Calculated properties

When KV2SiO6 (space group Cc) is calculated with r2SCAN+U, the largest site-resolved magnetic moment is 1.50 Bohr magnetons, the saturation magnetisation μ_0M_s is 0.28 T and the magnetic energy difference ΔE = E_other − E_FM (lowest-energy other order) is 11 meV per magnetic atom.

When NbTc2Ga (space group Fm-3m) is calculated with DFT (r2SCAN), the mass per unit volume is 9.88 g cm⁻³, the E_hull (compound itself excluded from the hull) is 59 meV/atom, the cohesive energy of the solid is 5.73 eV/atom and the density of states at the Fermi level is 0.83 per eV per atom.

We ran r2SCAN+rVV10 on Hf2BBi (space group R-3m) and found that its V/N is 19.2 A^3/atom.

When KNi2In9 (space group P6/mmm, No. 191) is calculated with DFT-PBE, the mass per unit volume is 6.57 g cm⁻³, the E_hull (compound itself excluded from the hull) is 6 meV/atom, the cohesive energy of the solid is 2.73 eV/atom and the density of states at the Fermi level is 0.327 per eV per atom.

We ran hybrid DFT (HSE06) on HfSi2O6 (space group C2, No. 5) and found that its calculated min. direct gap is 6.961 eV.

We ran DFT (r2SCAN) on ZnTcF6 (space group R-3, No. 148) and found that its calculated smallest direct gap is 3.48 eV.

When Cu3AsS3 (space group R3c, No. 161) is calculated with DFT (r2SCAN), the mass per unit volume is 4.75 g cm⁻³ and the cohesive energy of the solid is 3.57 eV/atom. Experiment gives Cu3AsS3 (I-43m) a density of 4.5 g/cm³ (approximate).

We ran DFT (r2SCAN) on Cs2Au2Sb (space group P-3m1, No. 164) and found that its net spin moment is 0.00 μB per atom.